DFT results

Na₆HfO₅ in I4mm, tetragonal by r2SCAN meta-GGA → volume 13.1 Å³ per atom
SrTeO₃ in P2₁/c, monoclinic by r2SCAN meta-GGA → highest polar longitudinal frequency 795 cm-1
NbRuPd in C2/m by r2SCAN meta-GGA → mean Bader basin volume (Nb) 12.9 Å³, mean Bader basin volume (Ru) 17.2 Å³, mean Bader basin volume (Pd) 16.1 Å³
TiGe2O6 in C2/c, V on Ti's site by r2SCAN with HSE06 band edges (remark: further charges may be stable) → zero phonon line (hole capture at charge 0) 2.71 eV, relaxation energy (hole capture at charge 0) 1.13 eV, mean phonon energy (hole capture at charge 0) 63 meV, emission peak if radiative (hole capture at charge 0) 1.57 eV, emission width at 300 K (hole capture at charge 0) 0.69 eV
PdGeS₃ in C2/m, monoclinic, mobile electrons by r2SCAN + SOC → Seebeck coefficient at 900 K (doping 1e+18 per cm³) -688 μV/K, Seebeck coefficient at 900 K (doping 1e+19 per cm³) -493 μV/K, Seebeck coefficient at 900 K (doping 1e+20 per cm³) -301 μV/K, Seebeck coefficient at 900 K (doping 1e+21 per cm³) -140 μV/K
HfPtIn₅ in P4/mmm, tetragonal by r2SCAN+rVV10 → energy of formation -0.27 eV per atom
K₂TlCuCl₄ in Cmcm, orthorhombic by r2SCAN+rVV10 → volume 27.7 Å³ per atom
Na₂CdInO₄ in P2/m, monoclinic by r2SCAN meta-GGA → magnetisation 0.12 T, spin polarisation at Fermi level -100 %